We ran optB86b-vdW on orthorhombic CdCs2S2 [Ibam] (-1.6% biaxial strain in the (010) plane) and found that its theoretical energy gap is 2.30 eV.
We ran GW (G0W0@r²SCAN) on cubic Na6O9S2 [Fm-3m] and found that its theoretical energy gap is 6.42 eV.